Calculated properties

compound & symmetry & theory & result \\
\hline
zirconium diselenide & R3̄m & vdW-DF-cx & conventional cell volume (hexagonal axes) 235.7 Å³; number of formula units Z 3; volume per atom 26.19 Å³ \\
Sc₆S₅ & C2/m & r2SCAN+SOC & conventional cell volume 410.6 Å³; number of formula units Z 2 \\